DFT results

Crystal & Symmetry & System & Method & Remark & Result \\
\hline
Li1 Na1 O1 & Cmmm & - & DFT-LDA & doubtful: it includes the strain energy of another functional's geometry & ΔH$_{mix}$ relative to Li$_{2}$O (P42/mnm) and Na$_{2}$O (P42/mnm) 26.68 meV atom⁻¹ \\
ZnTe$_{0.3125}$Se$_{0.6875}$–Cd$_{0.375}$Zn$_{0.625}$S heterointerface, pseudomorphic on GaAs(001) & - & - & HSE06 + spin-orbit coupling & - & conduction-band offset (Cd0.375Zn0.625S minus ZnTe0.3125Se0.6875) -0.356 eV; valence-band offset (ZnTe0.3125Se0.6875 minus Cd0.375Zn0.625S) 1.151 eV; calculated band gap E$_{g}$ of ZnTe0.3125Se0.6875 1.835 eV; calculated band gap E$_{g}$ of Cd0.375Zn0.625S 2.629 eV \\
LaCrFe11 & Imm2 & - & r²SCAN & - & plasma energy 2.75 eV; rms band velocity at the Fermi level 2.53 ×10⁵ m/s; product of resistivity and mean free path 22.2 ×10⁻¹⁶ Ω m²; minimum plasma energy ħω_p 2.60 eV; max. plasma freq. 2.99 eV; resistivity × MFP along the best axis 20.2 ×10⁻¹⁶ Ω m² \\
I6 In1 Na2 Sc1 & R3 & - & r2SCAN+rVV10 & - & principal EFG component V$_{zz}$ at the Sc site -0.011 ×10²¹ V/m²; asymmetry parameter η of the Sc EFG tensor 0.00; size of the Sc NMR quadrupolar coupling C$_{Q}$ 0.056 MHz; highest Sc NQR frequency 0.012 MHz; principal EFG component V$_{zz}$ at the In site 0.28 ×10²¹ V/m²; asymmetry parameter η of the In EFG tensor 0.00 \\
Bi1 O9 Sb3 & P2$_{1}$/m & F$_{\mathrm{O}}$, 2e site (0.11, 0.25, 0.99), in equilibrium with the decomposition products of the host & r2SCAN with HSE06 band edges & further charges may be stable & formation energy in the +1 charge state with the Fermi level at the valence band maximum -2.37 eV \\
K2 O6 Sb1 Ta1 & P23 & - & a fit to the RPA's screening (on r2SCAN's bands) & - & screening parameter 1.34 Å⁻¹ \\
F5 O2 Rb3 & Cc & - & HSE & - & calculated bandgap energy 2.91 eV \\
Fe4 Rh1 W1 & F$\bar{4}$3m & - & r²SCAN & - & mean net atomic charge of W from Bader analysis 0.57 e; mean net atomic charge of Fe from Bader analysis 0.01 e; mean net atomic charge of Rh from Bader analysis -0.62 e \\
Cl5 F1 Ti1 Tl2 & I4mm & - & r2SCAN+rVV10 & - & distance to the convex hull 14 meV atom⁻¹; cohesion energy 3.78 eV per atom; ρ 4.90 g/cm³; formation energy E$_{f}$ calculated with spin–orbit coupling (SOC) -1.844 eV per atom \\
Bi2 O5 S1 & P1 & holes in the valence band & r2SCAN + spin-orbit coupling & - & (PF/τ)_max (300 K) 5.5 ×10¹⁰ W/(m K² s); (PF/τ)_max (600 K) 16 ×10¹⁰ W/(m K² s); (PF/τ)_max (900 K) 27 ×10¹⁰ W/(m K² s) \\
C1 Ca1 Ru2 Si1 & Cmcm & - & r²SCAN & - & shear modulus G 62.7 GPa; tensile modulus 167 GPa; negative ratio of transverse to axial strain 0.33; ρ 6.21 g/cm³; bulk modulus −V(∂P/∂V) 164 GPa; universal anisotropy index A^U 0.79 \\
In1 P1 & - & As$_{\mathrm{i}}$ migration, 1+ charge state & r²SCAN & The lowest form's or the saddle's largest moves, in the smaller cell and then in HSE06, add up to over 0.8 Å, so HSE06's value is less sure & migration energy (E$_{m}$) for three-dimensional transport 0.69 eV \\
N3 Sr2 Ta1 & C2/c & Sr$_{\mathrm{Ta}}$ & r2SCAN with HSE06 band edges & - & luminescence band width at 300 K for capture of a hole by the defect with charge -3 0.43 eV \\
Au5 Cr1 & Amm2 & - & r²SCAN & - & net spin moment 0.00 μ_B/atom \\
B21 Cs1 Na8 O36 & I$\bar{4}$ & Na$_{\mathrm{i}}$, at the chemical potential limit most favorable to the defect & r2SCAN with HSE06 band edges & further charges may be stable & formation energy in the +1 charge state with the Fermi level at the valence band maximum -3.67 eV; formation energy in the -1 charge state with the Fermi level at the valence band maximum 8.48 eV \\
Cs1 F5 La1 Na1 & C2/c & - & r²SCAN & - & mean atomic volume 23.1 Å³/atom \\